DFT results

orthorhombic Y3IrSe2 (space group Fddd); r2SCAN meta-GGA; resistivity times mean free path along worst axis 63.0 ×10⁻¹⁶ Ω m²
orthorhombic HfTaSi (space group Ima2); HSE06 hybrid DFT; density of states within about 0.4 eV of the Fermi level 0.412 states/eV per atom
orthorhombic NbWMo (space group Fmm2); r2SCAN meta-GGA; colour CIELAB (L*) 81; colour CIELAB (a*) 2; colour CIELAB (b*) 0.00; colour CIELAB (C*) 2
triclinic AgTiPS5 (space group P-1); r²SCAN+rVV10 shifted to the HSE06 gap; computed onset above band gap 0.20 eV; onset of direct absorption at 10 per μm 2.17 eV; direct absorption at 589 nm 6.8 per μm; efficiency of an ideal solar cell 0.5 μm thick by direct absorption 23.0 %
PdP2 (space group C2/c), electrons; HSE06+SOC; Seebeck coefficient at 600 K (doping 1e+18 per cm³) -533 μV/K; Seebeck coefficient at 600 K (doping 1e+19 per cm³) -339 μV/K; Seebeck coefficient at 600 K (doping 1e+20 per cm³) -173 μV/K; Seebeck coefficient at 600 K (doping 1e+21 per cm³) -74 μV/K
ErSi/Si(001) metal-semiconductor junction, with Pd segregated at the interface; r2SCAN meta-GGA; interface energy 0.69 J/m²
monoclinic HfGe2Si3N8 (space group C2/m), neutral antisite germanium on the silicon sublattice (4-fold site), 56-atom cell, chemical potentials of the pure elements; optB88-vdW (remark: doubtful: it includes the strain energy of another functional's geometry); formation energy 2.14 eV
monoclinic HfAs2O7 (hafnium pyroarsenate) (space group P21/c), arsenic interstitial; r²SCAN with HSE06 band edges (remark: further charges may be stable); zero phonon line (hole capture at charge +1) 3.35 eV